Computed values

We ran GGA-PBEsol on Sn$_3$Ta$_4$Sc$_4$Ge (No. 107) and found that its lowest optical phonon at the zone centre (negative if imaginary) is 68.43 cm⁻¹.
When half-Heusler IrZrSb is calculated with r2SCAN meta-GGA (remark: without LO-TO splitting), the highest zone-center phonon is 202 cm⁻¹.
We ran r2SCAN meta-GGA on CdSnSe (P3m1) (remark: without LO-TO splitting) and found that its highest zone-center phonon is 138 cm⁻¹.
We ran r2SCAN meta-GGA on AgPd$_2$Zr$_2$ (No. 127) and found that its field gradient Vzz (Zr) is -5.12 ×10²¹ V/m², its field gradient's asymmetry (Zr) is 0.52, its quadrupole coupling size (Zr) is 21.8 MHz, its highest NQR line (Zr) is 6.24 MHz, its field gradient Vzz (Pd) is 9.45 ×10²¹ V/m² and its field gradient's asymmetry (Pd) is 0.28.
We ran r2SCAN meta-GGA on In$_2$RhNi (No. 123) and found that its permittivity at 633 nm (ε1) is -1.3 and its permittivity at 633 nm (ε2) is 11.
When Bi$_4$Mg$_5$Ca (No. 164) (temperature: 300) is calculated with HSE06 hybrid DFT, the lattice thermal conductivity along c at 300 K by the Boltzmann equation in HSE06 is 1.27 W/(m K).
When GaScO$_3$ (No. 15) is calculated with r2SCAN meta-GGA, the band edge's slope at 300 K (conduction edge at a fixed lattice) is -0.30 meV/K, the band edge's zero point shift (conduction edge at a fixed lattice) is -203 meV and the band edge's shift at 300 K (conduction edge at a fixed lattice) is -250 meV.
We ran HSE06 hybrid DFT on BiY$_3$Na$_4$S$_8$ (No. 166) and found that its calculated band gap is 3.16 eV.
We ran r2SCAN+rVV10 shifted to the HSE06 gap on GaSr$_2$SiP (No. 11) and found that its refractive index at long wavelengths is 3.52, its electronic permittivity is 12.4, its refractive index at 589 nm is 3.35, its birefringence at long wavelengths is 0.952, its birefringence at 589 nm is 0.745 and its onset of direct absorption at 1 per μm is 1.13 eV.
We ran r2SCAN+rVV10 on Bi$_2$ScSr$_2$ (No. 72) and found that its energy above hull is 62 meV/atom, its cohesive energy is 3.58 eV/atom, its density is 5.85 g/cm³ and its formation energy with spin-orbit coupling is -0.913 eV/atom.
We ran r2SCAN meta-GGA on SrPdPt2Si2 (P-3m1) and found that its width of hyperbolic range is 1.89 eV and its mean interband ε2 from 800 to 2500 nm is 24.
We ran GGA-PBEsol on Pt2CuAl4 (C2/m) and found that its lowest optical phonon at the zone centre (negative if imaginary) is 63.21 cm⁻¹.
When P21/c Sr2B2O5(101) on Pnma ScAlO3(001) is calculated with r2SCAN+rVV10, the work of separation is 1.24 J/m², the shortest distance across is 1.49 Å and the interface dipole is -4.10 eV.
We ran GGA-PBEsol on InAgSiSe$_4$ (No. 82) and found that its hole mass (harmonic mean over directions) is 0.353 m_e, its shear modulus (Hill average) is 19.18 GPa, its Young's modulus (Hill average) is 48.68 GPa, its elastic constant C11 is 52.09 GPa and its elastic constant C12 is 27.54 GPa.
We ran HSE06 hybrid DFT on Cd2Ge2AsP3 (C2) and found that its lattice thermal conductivity along a at 300 K by the Boltzmann equation in HSE06 is 11.30 W/(m K), its lattice thermal conductivity along b at 300 K by the Boltzmann equation in HSE06 is 11.03 W/(m K), its lattice thermal conductivity along c at 300 K by the Boltzmann equation in HSE06 is 12.01 W/(m K), its free path beyond which half of the heat is carried at 300 K by the Boltzmann equation in HSE06 is 329.4 nm, its mean lattice thermal conductivity with one isotope of each element at 300 K by the Boltzmann equation in HSE06 is 11.84 W/(m K) and its share of the heat-carrying phonons' scattering that is by four-phonon collisions at 300 K by the Boltzmann equation in HSE06 is 10.6 %.
We ran r2SCAN meta-GGA on Pa2Co4GaP3 (P-4m2) and found that its sizes of spin moments (with spin-orbit coupling, Pa) is 0.14 μB.
We ran r2SCAN meta-GGA on Be$_2$NaF$_5$ (No. 5) and found that its electron mass (at 2° from a) is 0.66 m_e, its electron mass (at 2° from the normal to the ab plane) is 0.68 m_e and its electron mass (along b) is 0.69 m_e.
We ran HSE06 + spin-orbit coupling on CuSbF$_6$ (No. 225) and found that its undoped Seebeck coefficient with scattering by density of states (300 K) is -657 μV/K, its undoped Seebeck coefficient with scattering by density of states (600 K) is -324 μV/K and its undoped Seebeck coefficient with scattering by density of states (900 K) is -224 μV/K.
We ran HSE06 hybrid DFT on wurtzite-kesterite SnZnAg$_2$S$_4$ (biaxially strained by +1.5% in the (001) plane) and found that its lowest optical phonon at the zone centre (negative if imaginary) is 38.87 cm⁻¹.
When CePO$_4$ (No. 14) is calculated with r2SCAN+U, the field gradient Vzz (P) is -0.97 ×10²¹ V/m² and the field gradient's asymmetry (P) is 0.49.
We ran r2SCAN meta-GGA on TiNpK$_2$O$_6$ (No. 225) and found that its energy above hull is 30 meV/atom, its cohesive energy is 5.67 eV/atom, its density is 5.75 g/cm³ and its formation energy with spin-orbit coupling is -2.920 eV/atom.
When bcc Mo (100) on tetragonal ZrO$_2$ (001), coincidence cell 2 is calculated with r2SCAN+rVV10, the shortest distance across is 2.03 Å and the interface dipole is -0.560 eV.
When Al$_2$GaAs$_3$ (No. 119) (biaxially strained by +2.4% in the (110) plane) is calculated with GGA-PBEsol, the lowest optical phonon at the zone centre (negative if imaginary) is 77.19 cm⁻¹, the mean lattice thermal conductivity at 300 K is 34.28 W/(m K), the lattice thermal conductivity across the c axis at 300 K is 37.26 W/(m K) and the mean lattice thermal conductivity at 300 K with a single isotope of each element is 34.62 W/(m K).
We ran HSE06 hybrid DFT on PdCu3 (I4/mmm) and found that its calculated band gap is 0.00 eV. Measurements on PdCu3 (Fm-3m) find a band gap of 0 eV (a metal, no gap).
When Bi2NiTiO6 (P21/c) is calculated with HSE06 hybrid DFT, the calculated least direct gap is 3.35 eV and the calculated band gap with spin-orbit coupling is 2.99 eV.
We ran r2SCAN meta-GGA on Ga$_2$Rh$_2$MgLa (No. 164) and found that its field gradient Vzz (La) is -3.59 ×10²¹ V/m², its field gradient's asymmetry (La) is 0.00, its quadrupole coupling size (La) is 17.9 MHz, its highest NQR line (La) is 3.84 MHz, its field gradient Vzz (Mg) is 1.70 ×10²¹ V/m² and its field gradient's asymmetry (Mg) is 0.00.
We ran r2SCAN meta-GGA on TlCu$_2$Gd$_2$ (No. 65) and found that its quadrupole coupling size (Cu) is 30.7 MHz, its highest NQR line (Cu) is 15.5 MHz, its field gradient Vzz (Tl) is -24.5 ×10²¹ V/m² and its field gradient's asymmetry (Tl) is 0.89.
We ran r2SCAN+rVV10 on cubic PbS (111) on hexagonal Mg$_3$BN$_3$ (10$\bar{1}$0) and found that its work of separation is 0.76 J/m², its shortest distance across is 2.38 Å and its interface dipole is 0.01 eV.
We ran r2SCAN meta-GGA on Sn$_7$Pd$_2$La$_3$ (No. 65) and found that its formation energy is -0.76 eV per atom.
When tetragonal Zr$_3$GeO$_8$ (001) on orthorhombic NiSi (001) is calculated with r2SCAN+rVV10 (remark: this method missed its lab check), the static permittivity of the film's bulk crystal along the normal is 15.7 and the electronic permittivity of the film's bulk crystal along the normal is 4.56.
When n-type carriers in VMgCuO$_4$ (No. 63) is calculated with r2SCAN + spin-orbit coupling (remark: The undoped crystal's own electrons and holes change the coefficient by 10 μV/K or more up to 10¹⁸ per cm³ at 900 K, and the second set's often at heavier doping and lower temperature too. Those values hang on the gap, and on giving electrons and holes the same relaxation time. r2SCAN usually makes a gap too narrow. HSE06 gives these bands a gap of 2.62 eV; The electrons are so heavy that they may hop rather than move in bands, which the calculation assumes), the Seebeck coefficient at 900 K (doping 1e+18 per cm³) is -383 μV/K, the Seebeck coefficient at 900 K (doping 1e+19 per cm³) is -644 μV/K, the Seebeck coefficient at 900 K (doping 1e+20 per cm³) is -455 μV/K and the Seebeck coefficient at 900 K (doping 1e+21 per cm³) is -257 μV/K.
We ran r2SCAN + spin-orbit coupling on holes in InAl3Sb4 (P-43m) (remark: The undoped crystal's own electrons and holes change the coefficient by 10 μV/K or more up to 10¹⁸ per cm³ at 900 K, and the second set's often at heavier doping and lower temperature too. Those values hang on the gap, and on giving electrons and holes the same relaxation time. r2SCAN usually makes a gap too narrow. HSE06 gives these bands a gap of 1.27 eV) and found that its Seebeck coefficient at 300 K (doping 1e+18 per cm³) is 439 μV/K, its Seebeck coefficient at 300 K (doping 1e+19 per cm³) is 246 μV/K, its Seebeck coefficient at 300 K (doping 1e+20 per cm³) is 91 μV/K and its Seebeck coefficient at 300 K (doping 1e+21 per cm³) is 29 μV/K.